Calculated properties

| Formula | Symmetry | System | Functional | Remark | Result |
|---|---|---|---|---|---|
| K₃Na₂GaBr₆ | C2/m | - | r2SCAN+rVV10 | - | calculated smallest direct gap 3.73 eV |
| Ba2Ga5Ge3 | P-4m2 | - | r²SCAN | - | DOS(E_F) 0.25 per eV per atom |
| diamond-cubic germanium | Fd3̄m | bromine on a lattice site | r2SCAN with HSE06 band edges | further charges may be stable | transition level ε(+2/+1) measured from the VBM 0.02 eV; transition level ε(+2/+1) measured down from the CBM 0.74 eV; transition level ε(+1/0) measured from the VBM 0.36 eV; donor ionization energy (+1/0) 0.41 eV |
| Ba₂Sr₃Zn₄ | P2₁/c | - | r²SCAN | - | bare plasma frequency ω_pl 1.65 eV; v_F,rms 2.14 ×10⁵ m/s; bulk resistivity × electron mean free path 42.4 ×10⁻¹⁶ Ω m²; ħω_p,min 1.54 eV; largest intraband plasma frequency 1.71 eV; ρλ product along the best axis 38.6 ×10⁻¹⁶ Ω m² |